Simulation summary

- rhombohedral FeBiO in R-3m, no. 166: SevenNet-0 (machine-learned potential) conventional cell volume (hexagonal axes, 18 atoms) 313.1 Å³